Calculated properties

Compound; Space group; Functional; Remark; Result
orthorhombic CaIn2Sn2; Cmmm; DFT (r2SCAN); -; "cell volume 527.6 Å³; number of atoms in the cell 20"
Au3Mg2; P-3m1; EAM (force field); doubtful: it relaxed to a cell whose proportions differ from the given one's by over 8%; "cell volume 107.4 Å³; number of formula units Z 1"
orthorhombic Li2WO4; Pnma; DFT (r2SCAN); -; "cell volume (28 atoms) 331.0 Å³; volume per atom 11.82 Å³"
rhombohedral Zr4N3; R3m; DFT-LDA; -; "cell volume (hexagonal axes, 21 atoms) 277.8 Å³; volume per atom 13.23 Å³"